Simulation summary

- CaGaGe [C2/m]: r2SCAN imaginary dielectric function ε$_2$ (interband only) at 3 eV 23, imaginary dielectric function ε$_2$ (interband only) at 5 eV 6.1